r2SCAN+U predicts that GdMo₅O₈ (space group P2₁/c, #14) has a n(Gd 5d) per atom summed over filled states of 1.1, a DOS-weighted average of E − E_VBM over occupied Gd 5d states of -4.58 eV, a n(Gd 4f) per atom summed over filled states of 7.1, a DOS-weighted average of E − E_VBM over occupied Gd 4f states of -4.79 eV, a n(Mo 4d) per atom summed over filled states of 4.3 and a DOS-weighted average of E − E_VBM over occupied Mo 4d states of -3.13 eV. r2SCAN meta-GGA predicts that Au₁₄PtSn (space group Amm2, #38) has a n(Pt 5d) per atom summed over filled states of 9.2, an occupied Pt 5d band center relative to the Fermi level of -2.82 eV, a n(Au 5d) per atom summed over filled states of 9.8, an occupied Au 5d band center relative to the Fermi level of -4.38 eV, a n(Sn 5s) per atom summed over filled states of 1.6 and an occupied Sn 5s band center relative to the Fermi level of -7.79 eV. r2SCAN+rVV10 gives Ho₃NTe₃ (space group P2₁/c, #14) a n(Te 5p) per atom summed over filled states of 4.6 and a DOS-weighted average of E − E_VBM over occupied Te 5p states of -2.23 eV. r2SCAN meta-GGA gives Ag₂S (space group P4/nmm, #129) a n(Ag 4d) per atom summed over filled states of 9.8, a DOS-weighted average of E − E_VBM over occupied Ag 4d states of -3.93 eV, a n(S 3p) per atom summed over filled states of 4.9 and a DOS-weighted average of E − E_VBM over occupied S 3p states of -3.23 eV. r2SCAN meta-GGA gives AgLa₂Si₃ (space group Imm2, #44) a n(Si 3p) per atom summed over filled states of 2.9 and an occupied Si 3p band center relative to the Fermi level of -3.06 eV. r2SCAN meta-GGA predicts that CGeLaRu₂ (space group Cmcm, #63) has a n(La 5d) per atom summed over filled states of 2.1, a n(La 4f) per atom summed over filled states of 0.2, an occupied La 4f band center relative to the Fermi level of -2.07 eV, a n(Ru 4d) per atom summed over filled states of 7.2, an occupied Ru 4d band center relative to the Fermi level of -2.63 eV and a n(Ge 4s) per atom summed over filled states of 1.3. r2SCAN meta-GGA gives Y2Pd4CuSb3 (space group P-4m2) a n(Y 4d) per atom summed over filled states of 2.0, an occupied Y 4d band center relative to the Fermi level of -2.37 eV, a n(Pd 4d) per atom summed over filled states of 9.4, an occupied Pd 4d band center relative to the Fermi level of -3.52 eV, a n(Cu 3d) per atom summed over filled states of 9.8 and an occupied Cu 3d band center relative to the Fermi level of -2.46 eV. r2SCAN+rVV10 predicts that Ba₆NSb₂Se (space group P2₁/c, #14) has a n(N 2p) per atom summed over filled states of 4.8, an occupied N 2p band center relative to the Fermi level of -1.93 eV, a n(Se 4p) per atom summed over filled states of 5.3 and an occupied Se 4p band center relative to the Fermi level of -3.52 eV. r2SCAN meta-GGA gives O₁₃Pb₆Sb₂ (space group Imm2, #44) a n(Sb 5p) per atom summed over filled states of 1.1, a DOS-weighted average of E − E_VBM over occupied Sb 5p states of -4.53 eV, a n(O 2p) per atom summed over filled states of 5.0 and a DOS-weighted average of E − E_VBM over occupied O 2p states of -2.31 eV. r2SCAN meta-GGA gives AlFeNiRu (space group F4̄3m, #216) a n(Fe 3d) per atom summed over filled states of 6.5, an occupied Fe 3d band center relative to the Fermi level of -3.84 eV, a n(Ni 3d) per atom summed over filled states of 8.8, an occupied Ni 3d band center relative to the Fermi level of -2.74 eV, a n(Ru 4d) per atom summed over filled states of 7.7 and an occupied Ru 4d band center relative to the Fermi level of -2.99 eV. r2SCAN meta-GGA predicts that GaIn₃ (space group Fm3̄m, #225) has a n(In 5s) per atom summed over filled states of 1.3, an occupied In 5s band center relative to the Fermi level of -4.51 eV, a n(In 5p) per atom summed over filled states of 1.7, an occupied In 5p band center relative to the Fermi level of -3.79 eV, a n(Ga 4s) per atom summed over filled states of 1.5 and an occupied Ga 4s band center relative to the Fermi level of -4.91 eV. r2SCAN meta-GGA gives Zr2Cr3Si (space group Cmcm) a n(Zr 4d) per atom summed over filled states of 3.1, an occupied Zr 4d band center relative to the Fermi level of -1.81 eV, a n(Cr 3d) per atom summed over filled states of 5.0, an occupied Cr 3d band center relative to the Fermi level of -2.01 eV, a n(Si 3p) per atom summed over filled states of 3.2 and an occupied Si 3p band center relative to the Fermi level of -3.37 eV. r2SCAN+rVV10 predicts that C₁₂H₁₆N₄NiO₄S (space group C2/c, #15) has a n(N 2p) per atom summed over filled states of 4.1, a DOS-weighted average of E − E_VBM over occupied N 2p states of -6.06 eV, a n(H 1s) per atom summed over filled states of 0.6, a DOS-weighted average of E − E_VBM over occupied H 1s states of -6.80 eV, a n(Ni 3d) per atom summed over filled states of 8.3 and a DOS-weighted average of E − E_VBM over occupied Ni 3d states of -1.49 eV. r2SCAN+U gives MgMnO₁₂V₄ (space group C2, #5) a n(Mn 3d) per atom summed over filled states of 5.1, a DOS-weighted average of E − E_VBM over occupied Mn 3d states of -2.28 eV, a n(V 3d) per atom summed over filled states of 2.9, a DOS-weighted average of E − E_VBM over occupied V 3d states of -4.32 eV, a n(O 2p) per atom summed over filled states of 4.8 and a DOS-weighted average of E − E_VBM over occupied O 2p states of -3.44 eV. r2SCAN meta-GGA gives AgZn4Al7 (space group P-3m1) a n(Ag 4d) per atom summed over filled states of 9.8, an occupied Ag 4d band center relative to the Fermi level of -5.79 eV, a n(Zn 3d) per atom summed over filled states of 9.9, an occupied Zn 3d band center relative to the Fermi level of -7.93 eV, a n(Al 3p) per atom summed over filled states of 2.5 and an occupied Al 3p band center relative to the Fermi level of -4.47 eV. r2SCAN meta-GGA predicts that Ag₂InS₄Y (space group Imma, #74) has a n(S 3p) per atom summed over filled states of 4.8 and a DOS-weighted average of E − E_VBM over occupied S 3p states of -2.71 eV. r2SCAN meta-GGA gives Ca8Rh2Au3 (space group Cmmm) a n(Rh 4d) per atom summed over filled states of 9.1, an occupied Rh 4d band center relative to the Fermi level of -1.67 eV, a n(Au 5d) per atom summed over filled states of 9.9 and an occupied Au 5d band center relative to the Fermi level of -4.89 eV. r2SCAN meta-GGA gives CeZnGe (space group P63/mmc) a n(Ce 5d) per atom summed over filled states of 2.3, an occupied Ce 5d band center relative to the Fermi level of -2.25 eV, a n(Ce 4f) per atom summed over filled states of 1.2, an occupied Ce 4f band center relative to the Fermi level of -0.33 eV, a n(Zn 3d) per atom summed over filled states of 9.9 and an occupied Zn 3d band center relative to the Fermi level of -7.58 eV. r2SCAN meta-GGA gives C₂SSc₄Te (space group P6̄m2, #187) a n(Te 5p) per atom summed over filled states of 4.6, an occupied Te 5p band center relative to the Fermi level of -3.55 eV, a n(S 3p) per atom summed over filled states of 4.8 and an occupied S 3p band center relative to the Fermi level of -4.32 eV. r2SCAN meta-GGA gives Cu₂Si₄TaTi (space group P4mm, #99) a n(Ti 3d) per atom summed over filled states of 3.2, an occupied Ti 3d band center relative to the Fermi level of -2.04 eV, a n(Ta 5d) per atom summed over filled states of 4.4, an occupied Ta 5d band center relative to the Fermi level of -2.98 eV, a n(Cu 3d) per atom summed over filled states of 9.7 and an occupied Cu 3d band center relative to the Fermi level of -3.87 eV. r2SCAN meta-GGA predicts that BaP₂RhTi (space group I4̄m2, #119) has a n(Ba 5p) per atom summed over filled states of 6.0, an occupied Ba 5p band center relative to the Fermi level of -13.86 eV, a n(Ti 3d) per atom summed over filled states of 2.9, an occupied Ti 3d band center relative to the Fermi level of -2.23 eV, a n(Rh 4d) per atom summed over filled states of 8.4 and an occupied Rh 4d band center relative to the Fermi level of -2.91 eV. r2SCAN meta-GGA gives AgAu₂Ta (space group P4/mmm, #123) a n(Ta 5d) per atom summed over filled states of 4.1, an occupied Ta 5d band center relative to the Fermi level of -2.64 eV, a n(Ag 4d) per atom summed over filled states of 9.9, an occupied Ag 4d band center relative to the Fermi level of -4.60 eV, a n(Au 5d) per atom summed over filled states of 9.6 and an occupied Au 5d band center relative to the Fermi level of -5.15 eV. r2SCAN meta-GGA predicts that LaO₆RhTi (space group C2, #5) has a n(Ti 3d) per atom summed over filled states of 2.0, a DOS-weighted average of E − E_VBM over occupied Ti 3d states of -3.48 eV, a n(O 2p) per atom summed over filled states of 4.8 and a DOS-weighted average of E − E_VBM over occupied O 2p states of -2.90 eV. r2SCAN+rVV10 gives AsO₄Sb (space group P2₁/m, #11) a n(As 4p) per atom summed over filled states of 1.2, a DOS-weighted average of E − E_VBM over occupied As 4p states of -5.31 eV, a n(O 2p) per atom summed over filled states of 5.0 and a DOS-weighted average of E − E_VBM over occupied O 2p states of -3.13 eV.